First-principles data

[DFT (r2SCAN)] substitutional Al on the Si site at the Er₃Si₅(0001)/Si(111) interface, 1.3×10¹⁴ cm⁻² (remark: an idealized interface; this method failed its lab check): ΔE (substituting for Si in bulk Er₃Si₅, relative to the main interface site) = -0.05 eV
[DFT (r2SCAN)] Pd_Ti at the TiSi(111)/Si(001) interface, 1.12×10¹⁴ cm⁻² (remark: another sort of site lies lower; an idealized interface; this method failed its lab check): relative energy of an interstitial in bulk silicon (main interface site as zero) = 1.56 eV, energy of the substitutional solute in the first atomic layer on the Si side, relative to the primary interface site = -0.52 eV, relative energy (Ti site in the 2nd atomic layer of TiSi vs. main interface site) = 0.00 eV, energy relative to the main interface site (Ti site, third atomic layer of TiSi) = 0.24 eV, ΔE (substituting for Ti in bulk TiSi, relative to the main interface site) = 0.98 eV
[hybrid DFT (HSE06)] Te in place of Si at the interface of NiSi(100) on Si(111), 1.3×10¹⁴ per cm² (remark: the contact is strongly strained; an idealized interface; the same calculation in r2SCAN failed its lab check): energy of the substitutional solute deep inside the Si region, relative to the primary interface site = 1.81 eV, dopant energy on the Si lattice site in the third Si atomic layer from the interface, relative to the primary interface site = 0.82 eV, energy of the substitutional solute in the first atomic layer on the Si side, relative to the primary interface site = 0.00 eV, ΔE (substituting for Si in bulk NiSi, relative to the main interface site) = 1.22 eV
[DFT (r2SCAN)] interfacial Tl_Ge or Tl_Si defect in the Si₀.₇₅Ge₀.₂₅/Si(110) heterostructure, 1.19×10¹⁴ cm⁻² (remark: the alloy is an ordered stand-in): relative energy (Ge site in the 2nd atomic layer of Si₀.₇₅Ge₀.₂₅ vs. main interface site) = 0.03 eV, ΔE (substituting for Si in bulk Si₀.₇₅Ge₀.₂₅, relative to the main interface site) = -0.02 eV
[hybrid DFT (HSE06)] Se in place of As at the interface of Au(001) on GaAs(001), 1.56×10¹⁴ per cm² (remark: a lone dopant may differ; an idealized interface; the same calculation in r2SCAN failed its lab check on Si and Ge): ΔE (substituting for As in bulk GaAs, relative to the main interface site) = 1.01 eV, relative energy for As-site substitution in the fourth GaAs atomic layer (main interface site = 0) = 0.29 eV, relative energy (As site in the 2nd atomic layer of GaAs vs. main interface site) = 0.00 eV
[DFT (r2SCAN)] Bi in place of Si at the interface of β-Si3N4 on Si(111), 1.95×10¹⁴ per cm² (remark: a nearly equal site gives another shift; an idealized interface; this method failed its lab check): energy of the substitutional solute deep inside the Si region, relative to the primary interface site = 0.69 eV, substitutional dopant energy in the sixth silicon atomic layer from the interface, referenced to the primary interface site = 0.63 eV, dopant energy on the Si lattice site in the third Si atomic layer from the interface, relative to the primary interface site = 0.09 eV, relative energy (Si site in the 2nd Si atomic layer vs. main interface site) = 0.59 eV, energy of the substitutional solute in the first atomic layer on the Si side, relative to the primary interface site = 0.00 eV, energy cost of moving the impurity from the main interface site to a substitutional Si site in the bulk of β-Si₃N₄ = 6.76 eV
[hybrid DFT (HSE06)] hydrogen interstitial at the interface between CoSi₂(001) and Si(001), sevenfold structure, 1.69×10¹⁴ cm⁻² (remark: the contact is strongly strained; an idealized interface; the same calculation in r2SCAN failed its lab check): relative energy of an interstitial in bulk silicon (main interface site as zero) = 2.14 eV, E(interstitial at interface) − E(main interface site) = 0.00 eV, energy of an interstitial in bulk CoSi₂ relative to the main interface site = 0.96 eV
[DFT (r2SCAN)] Ge/Si(001) heterojunction with In on an interfacial Ge or Si site, 1.69×10¹⁴ cm⁻²: energy of the substitutional solute deep inside the Si region, relative to the primary interface site = 0.53 eV, substitutional dopant energy in the sixth silicon atomic layer from the interface, referenced to the primary interface site = 0.51 eV, dopant energy on the Si lattice site in the third Si atomic layer from the interface, relative to the primary interface site = 0.43 eV, relative energy (Si site in the 2nd Si atomic layer vs. main interface site) = 0.41 eV, energy of the substitutional solute in the first atomic layer on the Si side, relative to the primary interface site = 0.23 eV, energy of the substitutional solute in the first atomic layer on the Ge side, relative to the primary interface site = 0.20 eV
[hybrid DFT (HSE06)] sulfur substitution for arsenic at the TiN(001)/In₀.₅Ga₀.₅As(001) interface, 1.44×10¹⁴ cm⁻² (remark: an idealized interface; the same calculation in r2SCAN failed its lab check on Si and Ge): ΔE (substituting for As in bulk In₀.₅Ga₀.₅As, relative to the main interface site) = 1.29 eV, energy relative to the main interface site (As site, third atomic layer of In₀.₅Ga₀.₅As) = 0.71 eV, relative energy when substituting for As in the first In₀.₅Ga₀.₅As atomic layer (main interface site = 0) = 0.00 eV
[hybrid DFT (HSE06)] substitutional N on the As site at the In₀.₂₅Ga₀.₇₅As/GaAs(001) interface, 1.56×10¹⁴ cm⁻²: ΔE (substituting for As in bulk GaAs, relative to the main interface site) = 0.15 eV, relative energy when substituting for As in the first In₀.₂₅Ga₀.₇₅As atomic layer (main interface site = 0) = 0.00 eV, ΔE (substituting for As in bulk In₀.₂₅Ga₀.₇₅As, relative to the main interface site) = 0.00 eV
[DFT (r2SCAN)] Sc_Ni at the NiGe(010)/Ge(001) interface, 1.55×10¹⁴ cm⁻² (remark: another sort of site lies lower; a lone dopant may differ; an idealized interface; this method failed its lab check): ΔE (substituting for Ge in bulk NiGe, relative to the main interface site) = 0.42 eV
[DFT (r2SCAN)] Ni in place of Ti at the interface of TiSi(101) on Si(001), 1.69×10¹⁴ per cm² (remark: another sort of site lies lower; a lone dopant may differ; an idealized interface; this method failed its lab check): relative energy of an interstitial in bulk silicon (main interface site as zero) = 0.53 eV, E(interstitial at interface) − E(main interface site) = -1.68 eV, relative energy when substituting for Ti in the first TiSi atomic layer (main interface site = 0) = 0.00 eV, relative energy (Ti site in the 2nd atomic layer of TiSi vs. main interface site) = 0.05 eV, energy relative to the main interface site (Ti site, third atomic layer of TiSi) = 0.21 eV, ΔE (substituting for Ti in bulk TiSi, relative to the main interface site) = 0.22 eV